Calculations on Mn3Fe in Pmmm with r2SCAN yield a magnetic moment of 1.4 μB/atom.

With r2SCAN+rVV10, we obtain for Fm-3m SrF2(111) on P-3m1 MgAl2C2(0001) a work of separation per unit area of 0.33 J/m², a minimum distance across the interface d_min of 1.85 Å and an interface dipole barrier of -1.36 eV.

Calculations on Ru3Ta2Ac in No. 123 with r2SCAN yield a ΔEf of -0.3 eV per atom.

With r2SCAN, we obtain for Zn2Pd3Fe in No. 123 a cell volume per atom of 14 Å³ per atom.